{"formula": "MnBiO2Cl", "sg": "P21/m", "xc": "r2SCAN+U+rVV10", "total magnetic moment per atom [Bohr magnetons per atom]": 0.00}
{"formula": "In2Na2SiS6", "sg": "Cc", "xc": "r2SCAN", "bulk modulus K [GPa]": 25}